monoclinic NiCuSn2 in P21/m was studied in r2SCAN meta-GGA, where its volume of the conventional unit cell equals 136.3 Å³ and its number of formula units Z equals 2.
hexagonal ReB2 was studied in PET-OMat-S (machine-learned potential), where its cell volume (6 atoms) equals 55.01 Å³.
tetragonal LuUO4 in P4/mbm was studied in r2SCAN meta-GGA, where its cell volume V equals 149.5 Å³ and its number of atoms in the cell equals 12.
cubic CuGa5O8 in F-43m was studied in r2SCAN meta-GGA, where its cell volume (Z = 4) equals 577.4 Å³.
Within DFT (PBEsol), coesite (SiO2) in C2/c is found to have a cell volume V of 557.4 Å³ and a number of formula units Z of 16.
Within HSE06 hybrid DFT, Mn5Os in P1 (remark: doubtful: it relaxed to a cell whose proportions differ from the given one's by over 8%) is found to have a unit cell volume (6 atoms) of 65.60 Å³.
orthorhombic Mg3Sc6HfTi2 in Cmmm was studied in DFT (PBEsol) (remark: doubtful: it relaxed to a cell whose proportions differ from the given one's by over 8%), where its volume of the unit cell equals 521.7 Å³ and its number of formula units Z equals 2.
tetragonal SrPt2GaAl in I-4m2 was studied in DFT (PBEsol), where its volume of the unit cell equals 195.7 Å³, its number of formula units Z equals 2 and its volume per atom equals 19.57 Å³.
In3GaS4 in I-42m was studied in PET-MAD-S 1.6 (machine-learned potential), where its cell volume V equals 394.1 Å³, its number of formula units Z equals 2 and its volume per atom equals 24.63 Å³.
Within r2SCAN+U, BaNpO2(PO4)·H2O in P21/c is found to have a volume of the conventional unit cell (Z = 4) of 626.9 Å³.
Within r2SCAN+rVV10, tetragonal TiGeSb in P4/nmm is found to have a volume of the conventional unit cell (6 atoms) of 111.7 Å³ and a volume per atom of 18.62 Å³.
KTlBi2 in P-3m1 was studied in r2SCAN+rVV10, where its conventional cell volume (12 atoms) equals 451.2 Å³.